First-principles data

CsVS2O8 [P-3, trigonal] was studied in r²SCAN+U, where its electron mass (in the ab plane) equals 4.4 m_e.

Within r²SCAN+rVV10, C8H16Cl5NbO2 [P-1, triclinic] is found to have an electron mass (at 12° from [1−1−1]) of 43 m_e.

Co2NiAgF8 [Cmmm, orthorhombic] was studied in r²SCAN+U, where its electron mass (along b) equals 1.0 m_e and its electron mass (along a) equals 2.0 m_e.

Within r2SCAN, Mg5Ca3Si8O24 [P1, triclinic] is found to have an electron mass (at 12° from a) of 0.46 m_e, an electron mass (at 10° from the normal to the ac plane) of 0.49 m_e and an electron mass (at 4° from c) of 0.55 m_e.

CaAuScTe3 [P21/m] was studied in r²SCAN+rVV10, where its electron mass (at 6° from the normal to the bc plane) equals 0.23 m_e, its electron mass (along b) equals 0.38 m_e and its electron mass (at 6° from c) equals 2.4 m_e.

BeNaKBr4 [P2_1/m, monoclinic] was studied in r²SCAN+rVV10, where its electron mass (at 17° from c) equals 0.33 m_e, its electron mass (at 17° from the normal to the bc plane) equals 0.35 m_e and its electron mass (along b) equals 0.37 m_e.

BiAcK2S4 [P2/m, monoclinic] was studied in r²SCAN+rVV10, where its electron mass (along b) equals 0.20 m_e, its electron mass (at 19° from the normal to the bc plane) equals 1.0 m_e and its electron mass (at 19° from c) equals 2.4 m_e.

Al4EuPr3O12 [C2, monoclinic] was studied in r2SCAN, where its electron mass (at 2° from a) equals 5.0 m_e and its electron mass (along b) equals 16 m_e.

YAlSe3 [Pm] was studied in r²SCAN+rVV10, where its electron mass (at 4° from the normal to the ab plane) equals 0.34 m_e, its electron mass (along b) equals 0.46 m_e and its electron mass (at 4° from a) equals 1.9 m_e.

Within r2SCAN, PtHgMgO4 [Imma, orthorhombic] is found to have an electron mass (along a) of 0.42 m_e, an electron mass (along c) of 0.48 m_e and an electron mass (along b) of 0.63 m_e.

GaLi3Cs2S4 [Ibam, orthorhombic] was studied in r2SCAN, where its electron mass (along c) equals 0.48 m_e, its electron mass (along b) equals 0.49 m_e and its electron mass (along a) equals 0.50 m_e.

Within r²SCAN+U+rVV10, MnKAsCl6 [P312, trigonal] is found to have an electron mass (in the ab plane) of 1.9 m_e and an electron mass (along c) of 1.3 m_e.